| Formula | Symmetry | Theory | Result |
|---|---|---|---|
| Al9Nb2Ta | Fmmm | HSE | unit cell volume 753.9 Å³; number of formula units Z 4 |
| Ti5MgAs2O16 | Cmmm | r²SCAN | volume of the conventional unit cell 484.3 Å³; number of formula units Z 2 |
| rock-salt InN | Fm-3m | r²SCAN | unit cell volume (Z = 4) 100.8 Å³ |
| Rh3Ir5 | P4/mmm | r²SCAN | volume of the unit cell (Z = 1) 112.2 Å³ |
| CoScC2 | P4/nmm | MACE-MPA-0 (machine-learned potential) | cell volume V (8 atoms) 81.53 Å³ |
| Li2Mg2Nb5Ir5Zn4Ga2 | Imm2 | r²SCAN | conventional cell volume 593.6 Å³; number of atoms in the cell 40 |
| NpRh2Li3S6 | C2/m | r²SCAN | unit-cell volume (24 atoms) 408.7 Å³; volume per atom 17.03 Å³ |
| higher manganese silicide Mn4Si7 | - | HSE | unit cell volume 544.7 Å³; number of formula units Z 4 |